Task: estimate the DFT-r2SCAN result for trigonal LiCaNi2P2 [No. 164].
Answer: total spin moment per formula unit 0.00 μB

Task: estimate the MGGAC result for tetragonal La2Ni2FeRuAl4 [No. 115] (remark: another spin order may be lower).
Answer: net moment per formula unit 2.00 μB

Task: estimate the DFT-PBEsol result for BaMn2Bi2 [P-3m1] (remark: not the ground state).
Answer: total magnetic moment 8.97 μB per formula unit

Task: estimate the DFT-r2SCAN result for cubic Ti2ReGa [No. 225].
Answer: net moment 0.00 μB/formula unit

Q: What does DFT (LDA) give for Ba2MnMoO6 [I4/mmm] (remark: not the ground state)?
A: The net moment is 4.43 μB/formula unit.

Task: estimate the r²SCAN+U result for tetragonal MgTaMoO6 [No. 102].
Answer: total spin moment 1.00 μB/formula unit

Q: What does DFT-r2SCAN give for tetragonal Ca5Au2Sb [No. 140]?
A: The total magnetic moment per formula unit is 0.4 μB.

Q: What does DFT-r2SCAN give for tetragonal MgMnSi [No. 129]?
A: The total magnetic moment is 0.00 μB per formula unit.

Q: What does optB88-vdW give for cubic TaIrCo4 [No. 216]?
A: The total magnetic moment is 5.24 μB per formula unit.

Task: estimate the AM05 result for tetragonal YMnTiSn2 [No. 119] (remark: doubtful; another spin order may be lower).
Answer: total magnetic moment 1.47 μB per formula unit

Task: estimate the DFT-r2SCAN result for cubic NaCaPtH6 [No. 216].
Answer: total magnetic moment 0.00 μB/formula unit

Task: estimate the r²SCAN+D4 result for AlSiSe3 [P-31m].
Answer: magnetic moment per formula unit 0.00 μB

Task: estimate the r²SCAN+rVV10 result for tetragonal Rb2PdI4 [No. 123].
Answer: magnetic moment per formula unit 0.00 μB

Task: estimate the DFT-r2SCAN result for monoclinic Hf9Si8N16 [No. 12].
Answer: magnetic moment 0.00 μB/formula unit

Q: What does DFT-r2SCAN give for trigonal TaW3O8 [No. 156]?
A: The magnetic moment is 0.00 μB per formula unit.

Task: estimate the DFT-r2SCAN result for trigonal InZrSe2 [No. 164].
Answer: total spin moment 0.00 μB per formula unit

Q: What does revTPSS give for cubic TiCo4Cu [No. 216] (remark: doubtful)?
A: The total magnetic moment is 4.74 μB per formula unit.

Q: What does r²SCANh give for triclinic K7SmIrTa7O24 [No. 1] (remark: 4f moments left out)?
A: The net magnetic moment is 0.00 μB/formula unit.

Task: estimate the DFT-r2SCAN result for cadmium metagermanate ilmenite [No. 148].
Answer: total spin moment per formula unit 0.00 μB

Q: What does DFT (LDA) give for monoclinic InVTe4 [No. 10]?
A: The total magnetic moment is 0.00 μB per formula unit.

Q: What does PBE+U give for tetragonal AgCuCoF6 [No. 102] (remark: another spin order may be lower)?
A: The total magnetic moment is 5.00 μB per formula unit.

Task: estimate the r²SCAN+rVV10 result for tetragonal BaMgSb [No. 129].
Answer: total magnetic moment 0.92 μB/formula unit

Task: estimate the r²SCAN+U result for Ba2CuO3 [Cmcm].
Answer: total spin moment per formula unit 0.00 μB

Q: What does DFT-PBEsol give for orthorhombic Dy2IrRu3Si4 [No. 21] (remark: another spin order may be lower)?
A: The total magnetic moment is 9.45 μB per formula unit.

Task: estimate the DFT-PBEsol result for trigonal Ni31Ge5Si7 [No. 150].
Answer: magnetic moment 0.00 μB per formula unit

Q: What does DFT-r2SCAN give for Heusler Co2ZnGe?
A: The total magnetic moment is 0.00 μB/formula unit.

Q: What does DFT-r2SCAN give for cubic SrCa3Te4 [No. 221]?
A: The total magnetic moment is 0.00 μB/formula unit.

Task: estimate the DFT-r2SCAN result for KFeV2O6 [P4mm].
Answer: total spin moment per formula unit 0.00 μB

Task: estimate the DFT-r2SCAN result for triclinic Ti4Ir3 [No. 2].
Answer: magnetic moment per formula unit 0.00 μB

Task: estimate the DFT-r2SCAN result for rhombohedral Ca2Mg7 [No. 166].
Answer: total spin moment 0.00 μB per formula unit

Task: estimate the DFT-PBE result for rhombohedral CoPd [No. 166].
Answer: total spin moment 2.20 μB per formula unit

Task: estimate the HSE06+D3 result for hexagonal gallium(II) sulfide.
Answer: total spin moment 0.00 μB/formula unit